Calculated properties

r²SCAN predicts that caesium germanium chloride (R3m) has a conventional cell volume (hexagonal axes, 15 atoms) of 904.2 Å³ and a volume per atom of 60.28 Å³.
r²SCAN predicts that CsCrSe2 (R-3m) has a conventional cell volume (hexagonal axes) of 317.4 Å³ and a number of formula units Z of 3.